Calculated properties

crystal; symmetry; system; method; result
Ta₂Ru₃Sn₂ intermetallic; R3m, #160; CB electrons; HSE06+SOC; "Seebeck coefficient at 300 K (doping 1e+18 per cm³) -452 μV/K; Seebeck coefficient at 300 K (doping 1e+19 per cm³) -259 μV/K; Seebeck coefficient at 300 K (doping 1e+20 per cm³) -97 μV/K; Seebeck coefficient at 300 K (doping 1e+21 per cm³) -28 μV/K"
LiBaErS3; Cmcm; -; r2SCAN; "hole mass (along c) 0.61 m_e; hole mass (along a) 1.3 m_e; hole mass (along b) 1.4 m_e"